## rhombohedral Cu3VS3Se (space group R3m, No. 160), [11-20] axis strained uniaxially by +1.5%
r²SCAN results
lowest optical phonon frequency at Γ (imaginary shown as negative): 87.40 cm-1
average electronic part of the relative permittivity: 7.034
mean long-wavelength refractive index: 2.652

## monoclinic Y2H2SeS3 (space group Pm, No. 6), [010] axis strained uniaxially by +0.75%
r2SCAN+D3(BJ) results
lowest optical phonon frequency at Γ (imaginary shown as negative): 63.36 cm-1

## hexagonal Ti6InGa (space group P-6m2, No. 187)
HSE results
lowest optical phonon frequency at Γ (imaginary shown as negative): 115.0 cm-1

## La5As4Sb (space group R-3m)
SevenNet-l3i5 (machine-learned potential) results
lowest optical phonon frequency at Γ (imaginary shown as negative): 44.49 cm-1

## cubic MgNi3S4 (space group P-43m, No. 215), at the lattice parameters of MnNi3S4
HSE results
lowest optical phonon frequency at Γ (imaginary shown as negative): 80.07 cm-1

## orthorhombic HfSi3CGe3 (space group Pmm2, No. 25)
r²SCAN results
lowest optical phonon frequency at Γ (imaginary shown as negative): 42.03 cm-1

## NbTiPd2Cu2Al2 (space group P-4m2)
PET-MAD-S 1.6 (machine-learned potential) results
lowest optical phonon frequency at Γ (imaginary shown as negative): 20.59 cm-1

## tetragonal Ge13C (space group I-4m2, No. 119), (001) biaxial strain, ε = -2%
PET-OMAD-S (machine-learned potential) results
lowest optical phonon frequency at Γ (imaginary shown as negative): 43.92 cm-1

## antifluorite lithium telluride (space group Fm-3m, No. 225), (001) in-plane biaxial strain of -1.5%, no out-of-plane cell relaxation
GGA-PBEsol results
lowest optical phonon frequency at Γ (imaginary shown as negative): 272.6 cm-1
average electronic part of the relative permittivity: 5.114
mean long-wavelength refractive index: 2.261
birefringence n_∥ − n_⊥ relative to the optic axis: 0.007

## trigonal Hf2ZrS3Se3 (space group P3m1, No. 156), external pressure of 2 GPa
MACE-MPA-0+D3(BJ) (machine-learned potential) results
lowest optical phonon frequency at Γ (imaginary shown as negative): 20.77 cm-1

## monoclinic Ba4Cd2BiAsSb2 (space group Pm, No. 6)
GGA-PBEsol results
lowest optical phonon frequency at Γ (imaginary shown as negative): 42.90 cm-1

## orthorhombic Ca2BiSb2 (space group Immm, No. 71), (100) biaxial strain, ε = +2.4%
GGA-PBEsol results
lowest optical phonon frequency at Γ (imaginary shown as negative): 50.81 cm-1

## tetragonal CaAuAgGe2 (space group I-4m2, No. 119), at the lattice parameters of CaAuCuGe2
PET-OMat-S (machine-learned potential) results
lowest optical phonon frequency at Γ (imaginary shown as negative): 57.91 cm-1

## orthorhombic W5Ag (space group Cmmm, No. 65), (001) biaxial strain, ε = +1%
HSE results
lowest optical phonon frequency at Γ (imaginary shown as negative): -27.61 cm-1

## wurtzite mercury telluride (space group P63mc, No. 186)
GGA-PBEsol results
lowest optical phonon frequency at Γ (imaginary shown as negative): 17.62 cm-1

## open-framework silicon (Si24), (010) biaxial strain, ε = +1%
SevenNet-0 (machine-learned potential) results
lowest optical phonon frequency at Γ (imaginary shown as negative): 54.33 cm-1